Ga<sub>2</sub>Cr<sub>3</sub>V<sub>3</sub> (space group Pmm2) by r2SCAN => unit-cell volume 107.8 Å³, number of atoms in the cell 8
Bi2UO6 (space group P-3m1) by r2SCAN => unit-cell volume (9 atoms) 125.0 Å³
NiNa<sub>5</sub>F<sub>8</sub> (space group C2/m) by PBE+U => unit-cell volume 409.4 Å³, number of atoms in the cell 28
InCd<sub>2</sub>CuS<sub>4</sub> (space group I-4) by r2SCAN+rVV10 => unit-cell volume (16 atoms) 365.9 Å³
CaSiP<sub>2</sub> (space group I-42d) by HSEsol => unit-cell volume 337.4 Å³, number of atoms in the cell 16
C<sub>14</sub>H<sub>4</sub>F<sub>6</sub>N<sub>4</sub> (space group P-1) by PBEsol+D3 => unit-cell volume (28 atoms) 289.8 Å³, volume per atom 10.35 Å³
Tl2LiAgI2Cl2 (space group Pmm2) by vdW-DF-C09 => unit-cell volume (8 atoms) 242.8 Å³
AlZnCsP<sub>2</sub> (space group I-4m2) by r2SCAN => unit-cell volume (Z = 2) 243.3 Å³
Ag<sub>3</sub>La<sub>4</sub>O<sub>4</sub>S<sub>4</sub> (space group I-42m) by r2SCAN => unit-cell volume (Z = 2) 585.3 Å³
Sn<sub>4</sub>Ni<sub>3</sub>MgLa<sub>2</sub> (space group P-4m2) by r2SCAN => unit-cell volume 215.6 Å³, number of atoms in the cell 10
Sn<sub>2</sub>Pb<sub>3</sub>MgTe<sub>6</sub> (space group P3m1) by HSE06 => unit-cell volume 387.6 Å³, number of formula units Z 1, volume per atom 32.30 Å³
NbPt3 (space group Pmmn) by r2SCAN => unit-cell volume 125.1 Å³, number of atoms in the cell 8, volume per atom 15.64 Å³
FeCo<sub>2</sub>Ge (space group Pm-3m) by r2SCAN => unit-cell volume 187.5 Å³, number of formula units Z 4, volume per atom 11.72 Å³
Zr3WN6 (space group Cmc21) by r2SCAN+rVV10 => unit-cell volume 496.0 Å³, number of atoms in the cell 40, volume per atom 12.40 Å³
BiCa<sub>4</sub>S<sub>2</sub>Cl (space group I4/mmm) by r2SCAN => unit-cell volume 425.6 Å³, number of formula units Z 2, volume per atom 26.60 Å³
Li<sub>4</sub>ICl<sub>3</sub> (space group Pm-3m) by PBE => unit-cell volume 160.5 Å³, number of formula units Z 1, volume per atom 20.06 Å³
TaPbNO<sub>2</sub> (space group P4/mmm) by r2SCAN => unit-cell volume (Z = 1) 66.84 Å³
zinc-blende BeS (space group F-43m) by PBEsol => unit-cell volume 113.5 Å³, number of atoms in the cell 8
La2ScV (space group Pmm2) by PBEsol (remark: doubtful) => unit-cell volume (Z = 1) 105.4 Å³
Mg2Zn2S3Se (space group Cmm2) by HSE06 => unit-cell volume (16 atoms) 354.1 Å³
U<sub>2</sub>BC<sub>2</sub> (space group Cmcm) by r2SCAN => unit-cell volume 275.0 Å³, number of atoms in the cell 20
Nb3W2 (space group I4/mmm) by r2SCAN => unit-cell volume 170.4 Å³, number of atoms in the cell 10
Sn<sub>2</sub>Cu<sub>3</sub>O<sub>5</sub> (space group P1) by HSE06+D3 => unit-cell volume 264.6 Å³, number of formula units Z 2, volume per atom 13.23 Å³
Nb<sub>18</sub>Mg<sub>7</sub>O<sub>36</sub> (space group Pm) by PBEsol => unit-cell volume (61 atoms) 704.6 Å³, volume per atom 11.55 Å³